{"formula": "Nb₂IrAl₃", "sg": "P6₃/mmc, no. 194", "xc": "r²SCAN", "RMS Fermi velocity v_F,rms [10⁵ m/s]": 3.18, "unscreened plasma frequency along a [eV]": 2.59, "ω_p,b [eV]": 2.59, "plasma energy along the c direction [eV]": 3.56}
{"formula": "CrP", "sg": "P6̄m2, no. 187", "xc": "r²SCAN", "RMS Fermi velocity v_F,rms [10⁵ m/s]": 4.36, "unscreened plasma frequency along a [eV]": 4.25, "ω_p,b [eV]": 4.25, "plasma energy along the c direction [eV]": 4.58}
{"formula": "Cr3Si-type Mo₃Al", "xc": "r²SCAN", "RMS Fermi velocity v_F,rms [10⁵ m/s]": 4.95, "unscreened plasma frequency along a [eV]": 4.20, "ω_p,b [eV]": 4.20, "plasma energy along the c direction [eV]": 4.20}